Computed values

r2SCAN meta-GGA run on CaMgAgCd in F-43m, #216 finished: unit cell volume (16 atoms) = 365.0 Å³
r2SCAN+U run on SrCuFe2O5 in Cmcm finished: unit cell volume = 401.8 Å³, number of formula units Z = 4
PET-MAD-S 1.6 (machine-learned potential) run on MoPt3Cu2 in P4/mmm, #123 finished: unit cell volume (6 atoms) = 84.53 Å³
DFT (PBEsol) run on Al8PAs4Sb3 in R3m, #160 finished: unit cell volume (hexagonal axes) = 1195 Å³, number of formula units Z = 3, volume per atom = 24.89 Å³
BEEF-vdW run on Cs2CrO4 in Pnma, #62 finished: unit cell volume = 654.4 Å³, number of atoms in the cell = 28, volume per atom = 23.37 Å³
SevenNet-0 (machine-learned potential) run on IrAl3 in Pm-3n finished: unit cell volume (Z = 2) = 117.2 Å³
PET-OMat-S (machine-learned potential) run on MgSe in P42/mnm, #136 finished: unit cell volume (Z = 4) = 225.1 Å³, volume per atom = 28.14 Å³
r2SCAN+D4 run on Fr2AsOF5 in I4mm finished: unit cell volume (Z = 2) = 385.5 Å³, volume per atom = 21.42 Å³
r2SCAN+rVV10 run on BaGa2Se4 in Cccm, #66 finished: unit cell volume = 801.9 Å³, number of formula units Z = 4
DFT (PBEsol) run on LuTlSe2 in R-3m finished: unit cell volume (hexagonal axes) = 321.3 Å³, number of atoms in the cell = 12, volume per atom = 26.78 Å³
r2SCAN+rVV10 run on FrMnBr3 in P63/mmc, #194 (remark: not the ground state) finished: unit cell volume = 326.3 Å³, number of atoms in the cell = 10
DFT (PBE) run on MgSeO4 in Cmcm finished: unit cell volume = 306.3 Å³, number of formula units Z = 4